Computed values

Ti$_{5}$Te$_{4}$(110) (I4/m)/NaH(100) (Fm$\bar{3}$m) by r2SCAN+rVV10 => shortest film–substrate distance 1.90 Å, interface dipole 1.41 eV
F$_{6}$InTlZn [Pnma] by r2SCAN meta-GGA => E$_{ST}$ (hole) 1.17 eV, self-trapped hole level depth 2.93 eV